| formula | space group | case | functional | remark | result |
|---|---|---|---|---|---|
| Hf<sub>2</sub>Sn<sub>2</sub>S<sub>7</sub>Se | P3m1 | - | rVV10 | - | enthalpy of formation -1.06 eV atom⁻¹ |
| SrGaIrO<sub>5</sub> | C2/c | - | DFT-r2SCAN | With all its spins parallel, the crystal lies 26 meV per spin above this order in r2SCAN, which is far less than in the model. So its spins don't follow the model, and none of these values can be relied on | antiferromagnetic ordering temperature 185 K; mean-field critical temperature 292 K; Weiss temperature -214 K; bandwidth of spin-wave excitations 119 meV; maximum magnon propagation speed 52 km/s; lowest spin-wave speed c<sub>min</sub> 26 km/s |
| FeMo<sub>2</sub>S<sub>4</sub> | C2/c | - | r2SCAN shifted to the HSE06 gap | - | n at 589 nm along the indicatrix axis 41° from the crystallographic c axis 3.64; refractive index for 589 nm light polarised at an angle of 16° to the a-axis 4.09; refractive index n along [010] at λ = 589 nm 5.09 |
| palladium diselenide | C2/c | for T = 300 K | DFT-r2SCAN | - | median group velocity of heat-carrying phonons along the direction of lowest thermal conductivity 1.2 km/s; median τ<sub>ph</sub> (heat carriers, lowest-κ direction) 23 ps |
| rhombohedral Sb2Te3 | R-3m | - | PBE0 | - | calculated minimum vertical gap between the valence and conduction bands 1.25 eV |
| C14H28N12O10 | P-1 | - | r2SCAN+rVV10 | - | mean net atomic charge of C from Bader analysis 1.24 e; mean net atomic charge of H from Bader analysis 0.41 e; mean net atomic charge of O from Bader analysis -1.27 e; mean net atomic charge of N from Bader analysis -1.34 e |
| GaHf<sub>4</sub>N<sub>3</sub> | P6<sub>3</sub>/mmc | - | DFT-r2SCAN | - | calculated energy gap 0.00 eV |
| Cr<sub>2</sub>WO<sub>7</sub> | Cm | - | DFT-r2SCAN | the magnetic order is undecided | magnetic moment 0.37 Bohr magnetons per atom |
| HfTi3Sb2As2 | P3m1 | - | DFT-r2SCAN | - | average interband ε₂ between 800 and 2500 nm 33 |
| C<sub>8</sub>H<sub>12</sub>N<sub>2</sub>NiO<sub>4</sub>S<sub>2</sub> | P2<sub>1</sub> | - | r2SCAN+rVV10 | - | B/G 1.67; P-wave velocity V<sub>P</sub> 3.93 km/s; sound velocity v<sub>T</sub> (shear mode) 2.27 km/s; Debye velocity 2.52 km/s; θ<sub>Debye</sub> 350 K; lower limit of lattice thermal conductivity 1.0 W/(m·K) |
| Ba<sub>2</sub>VO<sub>3</sub> | C2/m | same cell size and shape as Sr<sub>2</sub>VO<sub>3</sub> | DFT-HSE06 | - | largest atomic spin magnetic moment 2.409 Bohr magnetons |
| B<sub>2</sub>NP | P-4m2 | (001) biaxial strain, ε<sub>∥</sub> = +2.4%, ε<sub>⊥</sub> = 0 | GFN1-xTB (tight binding) | - | harmonic average of the effective mass of holes over crystal directions 0.413 mₑ; strain-induced change in total energy 16.88 meV per atom; ⟨σ<sub>∥</sub>⟩ (tension positive) 12.04 GPa |
| Ti<sub>4</sub>CrMnAl<sub>2</sub> | P-4m2 | double counting: fixed, bands: pbesol, kelvin: 600 | PBEsol+DMFT at 600 K with a fixed double counting | - | DMFT magnetic-ion character of the band-edge states (lesser of the two edge values, 0 if there is no gap or a broad band defines it) 0.00 % |
| RbKPuCl<sub>6</sub> | P-31c | - | r2SCAN+rVV10 shifted to the HSE06 gap | - | absorption threshold for vertical transitions at α = 1 μm⁻¹ 3.67 eV; calculated absorption onset relative to the band gap 0.79 eV; absorption threshold for vertical transitions at α = 10 μm⁻¹ 4.08 eV; 589 nm absorption coefficient due to k-conserving transitions 0.00 per μm; maximum theoretical PV efficiency for a 0.5-micrometer-thick absorber (direct absorption only) 1.6 % |
| CaNiCrO(PO<sub>4</sub>)<sub>2</sub> | Pnma | - | r2SCAN+U | - | mean atomic volume 11.8 Å³/atom |
| KRhF<sub>6</sub> | R-3 | - | DFT-r2SCAN | without LO-TO splitting | highest optical phonon frequency at Γ 640 cm⁻¹ |
| Cu<sub>2</sub>Ag<sub>3</sub>Au<sub>4</sub> | C2/m | - | DFT-r2SCAN | - | principal EFG component V<sub>zz</sub> at the Cu site 0.95 ×10²¹ V/m²; electric field gradient asymmetry η at the copper nucleus 0.38; magnitude of the Cu quadrupole coupling constant 5.07 MHz; highest zero-field quadrupole resonance frequency of the Cu nuclei 2.59 MHz |
| PdIn<sub>2</sub> | I4/mcm | - | DFT-HSE06 | - | calculated energy gap 0.00 eV |
| Zr<sub>2</sub>N<sub>2</sub>Se | P6<sub>3</sub>/mmc | point defect Se<sub>N</sub>, growth conditions most conducive to defect formation | r2SCAN with HSE06 band edges | - | midgap formation energy 2.43 eV |
| Mo<sub>4</sub>Rh<sub>2</sub>CoNi | P2<sub>1</sub>/m | (2+2) SL | DFT-r2SCAN | - | density ρ 10.72 g/cm³; mean nearest-neighbour distance 2.637 Å; a-axis length 4.738 Å; unit-cell edge length b 5.331 Å; cell length c 8.674 Å; interaxial angle β in the conventional cell 90.03 deg |
| film of Ta<sub>5</sub>B<sub>6</sub> on CdZnTe<sub>2</sub>(001) | - | - | DFT-r2SCAN | - | interface energy 1.36 J/m^2 |
| LiCoO2 | Fd-3m | - | GW (G₀W₀@r2SCAN) | - | calculated energy gap 2.93 eV |
| LaPdAu<sub>2</sub>Zn<sub>2</sub> | Cmmm | - | DFT-r2SCAN | - | optical absorption per unit volume of a small spherical particle in water between 400 and 700 nm 25 μm²/μm³; optical absorption per unit volume of a small spherical particle in water between 700 and 1350 nm 4.7 μm²/μm³ |
| PbGe<sub>0.75</sub>Ti<sub>0.25</sub>O<sub>3</sub>/NaSbO<sub>3</sub> heterojunction, strained to SrTiO<sub>3</sub> (001) | - | - | a dielectric-dependent hybrid with spin–orbit coupling | - | band offset VBM(PbTi<sub>0.25</sub>Ge<sub>0.75</sub>O<sub>3</sub>) − VBM(NaSbO<sub>3</sub>) 1.76 eV; calculated energy gap of PbGe0.75Ti0.25O3 2.62 eV; calculated energy gap of NaSbO<sub>3</sub> 3.31 eV |